DFT results

With PET-OMat-S (machine-learned potential), we obtain for Hf2InC MAX phase a cell volume (8 atoms) of 142.2 Å³.
Calculations on Na2ZnHgH6 [No. 225] with DFT (PBEsol) yield a unit cell volume of 437.7 Å³, a number of formula units Z of 4 and a volume per atom of 10.94 Å³.
With PET-MAD-S 1.6+D3(BJ) (machine-learned potential), we obtain for SiGeO4 [No. 65] a unit cell volume of 101.7 Å³ and a number of atoms in the cell of 12.
With GFN1-xTB (tight binding), we obtain for In2AlP3 [I-4m2] a volume of the conventional unit cell (12 atoms) of 294.7 Å³ and a volume per atom of 24.56 Å³.
With r²SCAN+U, we obtain for tetragonal Sr2MgMoO6 a unit-cell volume of 246.0 Å³ and a number of atoms in the cell of 20.
Calculations on HfIn2 [No. 65] with r2SCAN meta-GGA yield a volume of the conventional unit cell (12 atoms) of 260.9 Å³.
Calculations on 3R-NbSe2 [No. 160] with DFT-LDA yield a volume of the conventional unit cell (hexagonal axes, 9 atoms) of 186.4 Å³.
With PBE0, we obtain for wurtzite InN a unit cell volume of 61.73 Å³ and a number of atoms in the cell of 4.
Calculations on CoPd5 [No. 65] with DFT (PBEsol) yield a conventional cell volume of 167.9 Å³, a number of atoms in the cell of 12 and a volume per atom of 13.99 Å³.
Calculations on Mg2PdAg [No. 123] with DFT (PBEsol) yield a volume of the conventional unit cell of 66.50 Å³ and a number of atoms in the cell of 4.
With r²SCAN+rVV10, we obtain for C23H15BrO [No. 4] a volume of the unit cell (Z = 2) of 785.6 Å³.
Calculations on RuIr2NiSi8 [Pmmm] with DFT (PBEsol) yield a conventional cell volume of 174.5 Å³, a number of atoms in the cell of 12 and a volume per atom of 14.54 Å³.
Calculations on MgGaF3 [No. 160] with r²SCAN+rVV10 yield a volume of the conventional unit cell (hexagonal axes, 15 atoms) of 190.5 Å³.
With EAM (force field), we obtain for Co4NiPt4Cu [No. 8] a unit cell volume of 247.8 Å³ and a number of atoms in the cell of 20.
Calculations on Ga3P2As [No. 44] with DFT (PBEsol) yield a volume of the unit cell (Z = 2) of 250.7 Å³ and a volume per atom of 20.89 Å³.
With PET-OMat-S (machine-learned potential), we obtain for CsKCa2P2 [No. 99] a unit cell volume of 202.2 Å³ and a number of atoms in the cell of 6.
With MACE-MPA-0 (machine-learned potential), we obtain for In2GaScTe6 [No. 187] a volume of the unit cell (Z = 1) of 336.1 Å³.
Calculations on CuInHfTiO6 [R3] with SevenNet-l3i5 (machine-learned potential) yield a cell volume (hexagonal axes) of 365.3 Å³ and a number of atoms in the cell of 30.
With RPBE, we obtain for ZrTi2N2O [I4mm] a unit cell volume of 131.2 Å³ and a number of atoms in the cell of 12.
Calculations on ScRuIn [I4mm] with r2SCAN meta-GGA yield a unit cell volume of 108.5 Å³ and a number of atoms in the cell of 6.
With SevenNet-0 (machine-learned potential), we obtain for PbSiGe [No. 8] (remark: doubtful: it relaxed to a cell whose proportions differ from the given one's by over 8%) a unit cell volume (12 atoms) of 347.3 Å³.
Calculations on ScAl3N4 [P3m1] with SevenNet-0 (machine-learned potential) yield a volume of the unit cell of 184.5 Å³ and a number of formula units Z of 2.
Calculations on TaMo3B2C2 [Amm2] with r2SCAN meta-GGA yield a conventional cell volume (Z = 2) of 168.3 Å³.
Calculations on ferroelectric LiNbO3 [R3c] with PET-OMat-S+D3(BJ) (machine-learned potential) yield a unit cell volume (hexagonal axes, 30 atoms) of 321.6 Å³.
With r²SCAN+rVV10, we obtain for Ge2AsTe [No. 166] a unit cell volume (hexagonal axes) of 266.8 Å³ and a number of atoms in the cell of 12.
With r2SCAN meta-GGA, we obtain for MnZr2Se4 [No. 12] a unit cell volume (14 atoms) of 312.2 Å³.
With DFT (PBEsol), we obtain for LuTiZr6 [No. 187] a cell volume of 177.6 Å³ and a number of atoms in the cell of 8.
Calculations on α-Ti [P63/mmc] with SCAN yield a volume of the conventional unit cell of 34.37 Å³ and a number of atoms in the cell of 2.
With PBEsol+D3(BJ), we obtain for NaInTe2 [P-4m2] a unit-cell volume (4 atoms) of 143.4 Å³.
With PET-OMat-S (machine-learned potential), we obtain for LiZr2N3 [P-3m1] a volume of the unit cell of 71.72 Å³ and a number of atoms in the cell of 6.
With rVV10, we obtain for C10H8Br2I2Sb2Pt [No. 2] a cell volume V (Z = 1) of 402.6 Å³.
Calculations on La2Co4Al [P-6m2] with r2SCAN meta-GGA yield a volume of the conventional unit cell of 251.2 Å³ and a number of formula units Z of 2.